DFT results

Task: estimate the PET-OMat-S (machine-learned potential) result for Ge2SnSSe2 in Imm2.
Answer: unit-cell volume 292.9 Å³ and number of formula units Z 2

Task: estimate the revPBE+D3 result for ilmenite NiTiO3 (remark: D3 may have made this false).
Answer: unit-cell volume (hexagonal axes, Z = 6) 301.8 Å³ and volume per atom 10.06 Å³

Q: What does PET-OMat-S (machine-learned potential) give for V4MnAl in P4/mmm?
A: The unit-cell volume is 79.60 Å³ and the number of formula units Z is 1.

Q: What does PBEsol give for Hf2TiOs2Pd2 in I4/mmm?
A: The unit-cell volume is 223.0 Å³ and the number of atoms in the cell is 14.

Task: estimate the LDA result for CuSnO2 in P4mm (remark: doubtful: it relaxed to a cell whose proportions differ from the given one's by over 8%).
Answer: unit-cell volume 54.38 Å³, number of atoms in the cell 4 and volume per atom 13.60 Å³

Q: What does rigid-ion Morse (force field) give for MgZnGe2O6 in Pmc21?
A: The unit-cell volume (20 atoms) is 186.8 Å³.

Q: What does SevenNet-0 (machine-learned potential) give for Cu2Ga2SSe3 in C2?
A: The unit-cell volume is 346.5 Å³ and the number of formula units Z is 2.

Q: What does GFN1-xTB (tight binding) give for Ga4P2AsSb in P-42m?
A: The unit-cell volume (8 atoms) is 194.8 Å³.

Q: What does r2SCAN+rVV10 give for BaLa2Au2ZnSb4 in I-42d?
A: The unit-cell volume is 1080 Å³, the number of formula units Z is 4 and the volume per atom is 27.01 Å³.

Q: What does PBE give for PrCo8P5 in Pmmn?
A: The unit-cell volume is 342.7 Å³ and the number of formula units Z is 2.

Task: estimate the PET-OMat-S (machine-learned potential) result for In2S in Cmcm.
Answer: unit-cell volume 314.7 Å³ and number of formula units Z 4

Q: What does SOGGA11 give for HfTi2Zn3 in P4/mmm?
A: The unit-cell volume is 103.3 Å³ and the number of formula units Z is 1.